Calculated properties

mBEEF gives ZrGa2Al3 in P-4m2 a volume of the conventional unit cell of 107.1 Å³ and a number of formula units Z of 1.

DFT (r2SCAN) predicts that Ni5PdGe3 in Amm2 has a volume of the conventional unit cell of 222.5 Å³ and a number of formula units Z of 2.

PET-OMat-S (machine-learned potential) gives HfW3Al2C2 in P3m1 a volume of the conventional unit cell (Z = 1) of 113.1 Å³.

DFT (r2SCAN) predicts that Mg2PtAl in P6_3/mmc has a volume of the conventional unit cell of 141.6 Å³, a number of atoms in the cell of 8 and a volume per atom of 17.70 Å³.

SevenNet-0 (machine-learned potential) predicts that Li4HgGeO4 in C2/m has a volume of the conventional unit cell of 225.3 Å³ and a number of formula units Z of 2.

DFT (PBEsol) gives Ru4Nb3C6 in R-3m a volume of the conventional unit cell (hexagonal axes, Z = 3) of 438.6 Å³.

DFT (r2SCAN) predicts that MnCo5Ga4 in P4/mmm (remark: doubtful) has a volume of the conventional unit cell (10 atoms) of 116.9 Å³ and a volume per atom of 11.69 Å³.

SevenNet-l3i5 (machine-learned potential) predicts that Pt3NiTi2Si2 in Pm has a volume of the conventional unit cell (8 atoms) of 122.2 Å³.

r²SCAN+U predicts that CaMn2F6 in Pbcn has a volume of the conventional unit cell of 468.4 Å³ and a number of atoms in the cell of 36.

DFT (PBE) predicts that TaVNi in Amm2 has a volume of the conventional unit cell of 335.8 Å³ and a number of formula units Z of 8.

DFT (PBEsol) gives CsAg3Cl4 in Pm-3m a volume of the conventional unit cell (8 atoms) of 205.3 Å³.

DFT (PBEsol) gives Al3W2Mo in P2/m a volume of the conventional unit cell of 91.90 Å³ and a number of atoms in the cell of 6.

hybrid DFT (HSE06) predicts that Li23AgNb8O32 in Cm has a volume of the conventional unit cell of 1215 Å³, a number of formula units Z of 2 and a volume per atom of 9.490 Å³.

PBEsol+D3(BJ) gives GaAl3 in Cmmm a volume of the conventional unit cell of 125.5 Å³ and a number of formula units Z of 2.

DFT (PBEsol) gives CaPbS2 in R-3m a volume of the conventional unit cell (hexagonal axes, 12 atoms) of 290.0 Å³ and a volume per atom of 24.17 Å³.

rVV10 gives AuSnBi in R-3m a volume of the conventional unit cell (hexagonal axes) of 539.7 Å³, a number of atoms in the cell of 18 and a volume per atom of 29.98 Å³.